Calculated properties

With r²SCAN, we obtain for Zn2RuLa2 (C2/m, monoclinic) an energy above the convex hull of 48 meV atom⁻¹, an atomization energy per atom of 3.77 eV/atom, a DOS at E_F of 0.68 per eV per atom, a band-structure Sommerfeld coefficient γ_band of 7.95 mJ/(mol K²) and a density of 6.97 g/cm³.
Calculations on AuScGe (P63mc, hexagonal) with r²SCAN yield a S_vib(50 K) of 14.7 J/(mol K), a S_vib(100 K) of 41.4 J/(mol K), a S_vib(200 K) of 83.1 J/(mol K), a S_vib(298 K) of 111.0 J/(mol K), a S_vib(600 K) of 162.0 J/(mol K) and a S_vib(1000 K) of 199.8 J/(mol K).
With PBEsol+DMFT, we obtain for the (001) surface of TiVGe (I4/mmm) (20.8 Å film) an electronic specific-heat coefficient γ of 7.539 mJ/(mol K²).
With r2SCAN+U, we obtain for NiRb2O2 (I4/mmm, tetragonal) a S_vib(50 K) of 29.5 J/(mol K), a S_vib(100 K) of 76.0 J/(mol K), a S_vib(200 K) of 140.5 J/(mol K), a S_vib(298 K) of 183.0 J/(mol K), a S_vib(600 K) of 264.0 J/(mol K) and a S_vib(1000 K) of 326.0 J/(mol K).
Calculations on Zr8Pd3Au (P4/mmm) with r²SCAN yield an energy above the convex hull of 2 meV atom⁻¹, an atomization energy per atom of 5.59 eV/atom, a DOS at E_F of 0.58 per eV per atom, a band-structure Sommerfeld coefficient γ_band of 16.3 mJ/(mol K²), a density of 8.49 g/cm³ and an energy of formation including the spin-orbit interaction of -0.485 eV/atom.
With r2SCAN, harmonic, we obtain for Ga2CaSb2O7 (R32, rhombohedral) a r2SCAN zero-point vibrational energy of 62.4 meV atom⁻¹ and a r2SCAN phonon entropy S_ph(298 K) of 284 J/(mol K).
Calculations on MgScNiCu (F-43m) with PBEsol+DMFT yield an electronic specific-heat coefficient γ of 6.972 mJ/(mol K²).
With r²SCAN, we obtain for Al3V8 (C2/m, monoclinic) an energy above the convex hull of 105 meV atom⁻¹, an atomization energy per atom of 4.55 eV/atom, a DOS at E_F of 0.85 per eV per atom, a band-structure Sommerfeld coefficient γ_band of 22.1 mJ/(mol K²) and a density of 5.35 g/cm³.
Calculations on BaCa2LaPt (P4/mmm) with r²SCAN yield an energy above the convex hull of 34 meV atom⁻¹, an atomization energy per atom of 3.67 eV/atom, a DOS at E_F of 0.73 per eV per atom, a band-structure Sommerfeld coefficient γ_band of 8.60 mJ/(mol K²), a density of 4.70 g/cm³ and an energy of formation including the spin-orbit interaction of -0.487 eV/atom.
With r2SCAN, harmonic, we obtain for ZrCaGe2O7 (C2, monoclinic) (element: Ca) a ratio of the frequencies just above and just below the lowest phonon gap in r2SCAN (1 for a gapless spectrum) of 1.24, a r2SCAN zero-point vibrational energy of 71.6 meV atom⁻¹, a r2SCAN phonon entropy S_ph(298 K) of 214 J/(mol K), an average vibrational frequency of Ca (r2SCAN) of 206 cm-1 and a calcium mean force constant ⟨F⟩ calculated with r2SCAN of 133 N/m.
With r2SCAN+rVV10, we obtain for IrFeSb6 (C2/m, monoclinic) an energy above the convex hull of 26 meV atom⁻¹, an atomization energy per atom of 3.83 eV/atom, a DOS at E_F of 0.03 per eV per atom, a band-structure Sommerfeld coefficient γ_band of 0.56 mJ/(mol K²), a density of 8.28 g/cm³ and an energy of formation including the spin-orbit interaction of -0.161 eV/atom.
With r²SCAN, we obtain for ScMg3Cu8 (P3m1) an energy above the convex hull of 7 meV atom⁻¹, an atomization energy per atom of 3.53 eV/atom, a DOS at E_F of 0.58 per eV per atom, a band-structure Sommerfeld coefficient γ_band of 16.6 mJ/(mol K²) and a density of 6.12 g/cm³.